1. rhombohedral SnSr4Te5 [R-3m, no. 166]: OFR2 volume 35.4 Å³ per atom
2. tetragonal GaAu2AsSe4 [I-4, no. 82]: PBEsol+D3 volume 25.7 Å³ per atom
3. trigonal HfCrAsO6 [P-31c, no. 163]: r2SCAN+U volume 10.4 Å³ per atom
4. tetragonal AgBa2O2Cl2 [I4/mmm, no. 139]: r²SCAN daylight transmittance of a 10 nm film 83 %, width of the hyperbolic region 1.07 eV, average interband ε₂ between 800 and 2500 nm 0.06
5. glassy hafnium yttrium zirconium oxynitride (Y/(Hf+Y+Zr) = 0.19, Zr/(Hf+Y+Zr) = 0.14, N/(N+O) = 0.47): r2SCAN+rVV10 (remark: a learned potential made the glass) ρ 8.415 g/cm^3, Young's modulus of elasticity 151.727 GPa, average cation CN 5.862, bond length averaged over all bonds 2.173 Å, ΔE_f -2.763 eV per atom
6. BiS2 [C2/m], at 300 K: r2SCAN+rVV10 median mean free path of heat-carrying phonons 17 nm, thermal-conductivity-weighted median phonon group velocity 1.5 km/s, median τ of heat-carrying phonons 12 ps
7. monoclinic In21Pd10La4 [C2/m, no. 12]: r²SCAN density of states at the Fermi level 0.31 per eV per atom
8. trigonal AlGa2P2Sb [P3m1, no. 156], external pressure of 6 GPa: PET-MAD-S 1.6 (machine-learned potential) κ_l,avg (300 K) 21.20 W/mK, phonon thermal conductivity perpendicular to the c-axis at 300 K 25.30 W/mK, lattice thermal conductivity in the c direction at 300 K 12.99 W/mK, directionally averaged lattice thermal conductivity at 300 K without isotope scattering 21.56 W/mK
9. RbAuBr4 [P21/c], F on Br's site, site 4e at 0.11 0.01 0.38: DD-RSH-CAM trap level E_t − E_v (+/0) 0.84 eV, trap depth E_c − E_t (+/0) 2.58 eV
10. CuCl2, free-standing 2D crystal, uniaxially strained in-plane by +1.2%, normal to a shortest lattice vector: r2SCAN+D4 computed bandgap 0.82 eV
11. triclinic Sn2Au4Ag3 [P-1, no. 2]: r²SCAN perceptual lightness L* 87, CIELAB a* 0.00, yellowness (b*) 4, C*_ab 4
12. Na2O (111) on a RbHoO2 (10-11) substrate, lattice match 3: r2SCAN+rVV10 with HSE06 band edges (remark: 4f levels left out) valence band offset ΔE_v (positive if lower in RbHoO2) 1.47 eV, conduction band offset ΔE_c (positive if lower in RbHoO2) -0.00145 eV
13. C24H12 [P21/c]: r2SCAN+rVV10 C 2p orbital occupancy per atom 3.1, occupied C 2p band centre relative to the VBM -5.70 eV, H 1s orbital occupancy per atom 0.7, occupied H 1s band centre relative to the VBM -6.24 eV
14. tetragonal Sn2Au6Sr [P4/mmm, no. 123]: r²SCAN mean Bader charge on strontium atoms 1.48 e, mean Bader charge on gold atoms -0.34 e, mean Bader charge on tin atoms 0.29 e
15. triclinic Pt2SrO4 [P-1, no. 2]: r²SCAN strontium electric field gradient (V_zz) 8.95 ×10²¹ V/m², Sr quadrupolar asymmetry parameter η_Q 0.55, magnitude of C_Q(Sr) 66.0 MHz, highest zero-field quadrupole resonance frequency of the Sr nuclei 10.7 MHz
16. KTlF2 [P21/m]: r²SCAN average volume of potassium atoms by Bader partitioning 19.8 Å³, average volume of thallium atoms by Bader partitioning 28.3 Å³, average volume of fluorine atoms by Bader partitioning 16.4 Å³
17. CsBe2MoF8 [R-3]: r2SCAN+U μ_0M 0.19 T
18. Sc3SiC [P4/mbm]: r²SCAN specific surface energy of the easiest face in its most favourable termination 1.10 J/m2, WF of the most easily formed facet in its most stable termination 3.07 eV
19. TlGaCl3F3 [P1]: PBEsol K_0 22 GPa
20. CrLiSi2O6 pyroxene [C2/c, no. 15]: r2SCAN+U+rVV10 K_0 137 GPa
21. orthorhombic Al2PtSc [Cmcm, no. 63]: r²SCAN second-order elastic constant C11 222 GPa, second-order elastic constant C12 78.8 GPa, second-order elastic constant C13 109 GPa, second-order elastic constant C22 214 GPa, second-order elastic constant C23 75.2 GPa, second-order elastic constant C33 165 GPa
22. K2CoS2 [Ibam]: r2SCAN+rVV10 and HSE06 electronic contribution to the dielectric constant 3.77, ε_ion 3.11, n 1.94, birefringence Δn 0.251, electronic zero-frequency reflectivity R(0) 0.103, electronic part of the polarisability (α_el) 14.4 Å³ per formula unit
23. HfTiFe4 [P-3m1]: HSE06 computed bandgap 0.00 eV
24. tetragonal Pd2RhZr [P4/mmm, no. 123]: r²SCAN bare intraband plasma frequency ħω_p 4.42 eV, smallest eigenvalue of the unscreened plasma frequency tensor 4.16 eV, lowest plasmon energy 9.33 eV, total solar absorptance of an opaque surface 44 %, daylight transmittance of a 10 nm film 10 %, width of the hyperbolic region 0.00 eV
25. monoclinic NiSr2F8 [C2/m, no. 12]: r2SCAN+U (remark: elastically unstable) second-order elastic constant C44 10.9 GPa, second-order elastic constant C55 44.5 GPa, second-order elastic constant C66 2.3 GPa, second-order elastic constant C15 -7.3 GPa, second-order elastic constant C25 11.0 GPa, second-order elastic constant C35 -2.4 GPa
26. rhombohedral Ag3LaSe3 [R-3, no. 148]: r2SCAN + SOC undoped Seebeck coefficient at 900 K in the density-of-states scattering model -727 μV K⁻¹
27. ScCo5P3 [Pnma]: r²SCAN mean Bader charge on scandium atoms 1.63 e, mean Bader charge on cobalt atoms 0.09 e, mean Bader charge on phosphorus atoms -0.69 e
28. glassy Ge0.14Sb0.05Te0.81: r2SCAN+rVV10 (remark: a learned potential made the glass) ρ 5.551 g/cm^3, Young's modulus of elasticity 20.115 GPa, average coordination number Z 2.491, bond length averaged over all bonds 2.766 Å, ΔE_f 0.078 eV per atom
29. glassy Hf0.58La0.34Sr0.08O1.75: r2SCAN+rVV10 (remark: a learned potential made the glass) Cahill-Watson-Pohl minimum thermal conductivity at T = 300 K 0.78 W/mK, Cahill–Pohl κ_min(T → ∞) 0.84 W/mK, v_L 4.44 km/s, shear-wave velocity V_S 2.26 km/s
30. Zr2Ta3Al [Cmmm]: PET-MAD-S 1.6 (machine-learned potential) volume 19.1 Å³ per atom
31. rhombohedral EuPb3I8 [R-3m, no. 166]: r2SCAN+rVV10 in-plane electron effective mass m*_ab 0.28 m_0, c-axis electron effective mass 16 m_0
32. tetragonal InGeMoO6 [P4_2nm, no. 102]: r2SCAN+U second-order elastic constant C11 306 GPa, second-order elastic constant C12 194 GPa, second-order elastic constant C13 166 GPa, second-order elastic constant C33 428 GPa, second-order elastic constant C44 102 GPa, second-order elastic constant C66 206 GPa